Calculated properties

According to r2SCAN meta-GGA, copper niobium oxide (Cu3Nb2O8) in P-1, triclinic has a Wulff shape elongation of 1.14, a Wulff shape flatness of 1.34, a fractional area of the dominant set of symmetry-equivalent faces on the Wulff polyhedron of 13 %, an average surface energy γ_avg of the Wulff particle of 0.882 J m-2, a formation energy E_f of 5 nm NPs of -1.800 eV per atom and a sphericity (Wulff construction) of 0.91.
According to r²SCAN+rVV10, La2Mg5Zn12 intermetallic in R-3m, rhombohedral has a Wulff shape elongation of 1, a Wulff shape flatness of 1.104, a fractional area of the dominant set of symmetry-equivalent faces on the Wulff polyhedron of 17 %, an average surface energy γ_avg of the Wulff particle of 1.20 J m-2, a formation energy E_f of 5 nm NPs of -0.060 eV per atom and a sphericity (Wulff construction) of 0.98.
At the r²SCAN+U level, scandium molybdenum oxide (Sc3MoO6) in R-3, rhombohedral shows a Wulff shape elongation of 1, a Wulff shape flatness of 1.04, an average surface energy γ_avg of the Wulff particle of 1.50 J m-2, a formation energy E_f of 5 nm NPs of -3.280 eV per atom and a sphericity (Wulff construction) of 0.94.
At the r²SCAN+rVV10 level, Sc2Rh3Sn intermetallic in P-3m1, trigonal shows a Wulff shape elongation of 1.06, a Wulff shape flatness of 1, an average surface energy γ_avg of the Wulff particle of 1.73 J m-2, a formation energy E_f of 5 nm NPs of -0.755 eV per atom and a sphericity (Wulff construction) of 0.93.